HSE12 run on Sc8AgGa2 (C2/m), (110) facet, t_film = 13.3 Å finished: work function φ = 3.28 eV
r2SCAN+rVV10 run on Zn4Sb2Te3 (I41/amd), (101) surface finished: work function φ = 4.93 eV
DFT (r2SCAN) run on MnRuO4 (I4_1md), (100) facet, terminated by O over MnRuO2 finished: work function φ = 6.26 eV
DFT (r2SCAN) run on SrPtZn (P-6m2), (11-20) facet, t_film = 8.6 Å finished: work function φ = 3.12 eV
DFT (r2SCAN) run on Fe7Co (R-3m), (10-10) facet finished: work function φ = 4.11 eV
r2SCAN+rVV10 run on KNaHgSn (P21/m), (100) surface finished: work function φ = 2.32 eV
DFT-PBEsol run on La2AcS4 (Cmcm), (130) surface finished: work function φ = 2.46 eV
r2SCAN+rVV10 run on Sr2In3Bi3 (Pmmm), (001) facet, terminated by Sr over In finished: work function φ = 2.63 eV
DFT-PBEsol run on Y5PtAu4 (P4/mmm), (101) facet, t_film = 13.9 Å finished: work function φ = 3.53 eV
DFT (r2SCAN) run on YMg10Ag2 (Fmmm), (101) surface finished: work function φ = 3.50 eV
DFT-PBEsol run on PtAl2, thin film exposing the (311) face, about 7 Å thick, with indium in place of the outermost aluminum finished: work function φ = 4.37 eV
DFT (r2SCAN) run on La3Y4S8 (C2/m), (110) facet, terminated by La2Y over 4 S finished: work function φ = 3.26 eV
DFT (r2SCAN) run on low-temperature phase MnBi (P6_3/mmc), (21-30) facet finished: work function φ = 4.22 eV
DFT (r2SCAN) run on TaIrSi (Pnma), (001) facet, terminated by Ir over Si finished: work function φ = 4.57 eV
r2SCAN+rVV10 run on La4C2Br5 (Immm), (001) facet, terminated by LaBr2 over C finished: work function φ = 2.45 eV
vdW-DF3-opt2 run on Ca2W2N5 (C2/m), (001) facet, t_film = 22.8 Å finished: work function φ = 3.19 eV